Simulation summary

When triclinic ScSiO6P (P1, No. 1) is calculated with r2SCAN, the total magnetic moment per formula unit is 0.00 Bohr magnetons.